Simulation summary

Task: estimate the PBEsol result for NaCl-type mercury polonide.
Answer: Allen–Dynes log-average phonon frequency (SOC included) 4.8 meV, clean-limit London penetration depth with spin-orbit coupling 44 nm, ξ$_0$ (clean limit, with SOC) 141 nm, superconducting gap variation over the Fermi surface with SOC 33 % and λ⟨ω²⟩ with SOC 44 meV²